Formula  Symmetry  Theory  Result
PtS2 (platinum(IV) sulfide)  P-3m1  PBE+D3(BJ)  unit cell volume 51.61 Å³; number of formula units Z 1
K2VO3  Cmce  r2SCAN  volume of the conventional unit cell (Z = 8) 831.8 Å³
VPd2  Immm  MEAM (force field)  cell volume V (Z = 2) 86.66 Å³
PbMg3V16O36  I4  r2SCAN+U  cell volume (112 atoms) 1315 Å³
Sr2ScO2(BO3)  Ima2  HSEsol  volume of the unit cell (36 atoms) 445.7 Å³
CrNbO5  P4/nmm  r2SCAN+U+rVV10  cell volume V (Z = 2) 181.4 Å³
Fe2CoNi  P4/mmm  PET-OMat-S (machine-learned potential)  unit cell volume 45.79 Å³; number of atoms in the cell 4
AlPO4  I-4  MACE-MPA-0 (machine-learned potential)  cell volume V 196.6 Å³; number of atoms in the cell 12
BaNCSCl  P2_1/m  PET-OMat-S+D3(BJ) (machine-learned potential)  cell volume (Z = 2) 231.9 Å³; volume per atom 23.19 Å³
In (indium metal)  I4_1/amd  revTPSS  unit cell volume (4 atoms) 105.4 Å³
Mg2ZnReN4  Pmn2_1  r2SCAN  unit-cell volume 202.1 Å³; number of atoms in the cell 16
Sm2CrN3  Immm  PBE  volume of the conventional unit cell 165.8 Å³; number of atoms in the cell 12